{"compound": "tetragonal GaN2Y", "space_group": "#123", "method": "DFT (PBEsol)", "conventional cell volume (Z = 1) [Å³]": 49.74}